ScTe (scandium telluride) (P42/mcm) by r2SCAN+rVV10 => volume of the unit cell (8 atoms) 201.7 Å³
AgCu3Pd4O12 (silver copper palladium oxide) (Im-3) by DFT-r2SCAN => cell volume V 412.4 Å³, number of atoms in the cell 40, volume per atom 10.31 Å³
Ag2CaSnCl6 (R3) by r2SCAN+SOC => unit-cell volume (hexagonal axes, 30 atoms) 796.7 Å³
Sn2Zn2CdMgO8 (C2/m) by DFT (LDA) => unit-cell volume 330.9 Å³, number of atoms in the cell 28
PtLiAsO5 (P-1) by DFT-r2SCAN => volume of the unit cell 354.6 Å³, number of atoms in the cell 32
CuGaSe2 (copper gallium selenide) (Cm) by DFT (LDA) => unit-cell volume 169.0 Å³, number of atoms in the cell 8
Ga2AsSb (R3m) by DFT-r2SCAN => volume of the conventional unit cell (hexagonal axes) 618.8 Å³, number of formula units Z 6
Pt5Al (C2/m) by SevenNet-l3i5 (machine-learned potential) => unit cell volume 184.1 Å³, number of atoms in the cell 12, volume per atom 15.34 Å³
Ru7Pt (P-6m2) by DFT-r2SCAN => cell volume V (8 atoms) 110.3 Å³
CuCl2 (copper chloride) (Fm-3m) by r2SCAN+D3(BJ) => unit cell volume 227.2 Å³, number of formula units Z 4
Hg2Pd3NbSe6 (mercury palladium niobium selenide) (P-3m1) by DFT-r2SCAN => cell volume 265.7 Å³, number of atoms in the cell 12, volume per atom 22.14 Å³
Y3Ga intermetallic (P4/mmm) by DFT-PBEsol => unit cell volume 107.0 Å³, number of formula units Z 1
ZnCoSr2O2S2 (P3m1) by DFT-PBEsol => cell volume V (Z = 1) 145.9 Å³
AlIn2P2Sb (Imm2) by DFT-r2SCAN => conventional cell volume (12 atoms) 320.9 Å³
zinc-blende CdTe by PET-OMAD-S (machine-learned potential) => unit-cell volume 274.1 Å³, number of atoms in the cell 8
CaGaSn4 intermetallic (Immm) by DFT-PBEsol => cell volume (Z = 2) 307.7 Å³